DFT results

KInP (No. 12) | r2SCAN+rVV10 | density of states effective mass for electrons 0.97 mₑ | N_C (300 K) 2.4e+19 cm^-3 | splitting between the lowest and second-lowest conduction bands 0.60 eV | hole effective mass 0.99 mₑ | density of states effective mass of holes 1.8 mₑ | effective DOS N_v (T = 300 K) 6e+19 cm^-3
TlV3O6(SeO3)2 (No. 173) | r2SCAN | density of states effective mass for electrons 15 mₑ | N_C (300 K) 1.5e+21 cm^-3 | splitting between the lowest and second-lowest conduction bands 0.00 eV | hole effective mass 4.1 mₑ | density of states effective mass of holes 13 mₑ | effective DOS N_v (T = 300 K) 1.1e+21 cm^-3
Ba4FePu3O12 (No. 2) | r2SCAN+U | density of states effective mass for electrons 8.9 mₑ | N_C (300 K) 6.7e+20 cm^-3 | gap to the next-higher conduction band in the same spin channel 0.00 eV | energy of the opposite-spin conduction band minimum above the CBM 0.70 eV | hole effective mass 8.1 mₑ | density of states effective mass of holes 5.2 mₑ
Ba2ZnMoN4 (Pmmn) | r2SCAN | density of states effective mass for electrons 1.2 mₑ | N_C (300 K) 3.2e+19 cm^-3 | splitting between the lowest and second-lowest conduction bands 0.83 eV | hole effective mass 2.7 mₑ | density of states effective mass of holes 4.1 mₑ | effective DOS N_v (T = 300 K) 2.1e+20 cm^-3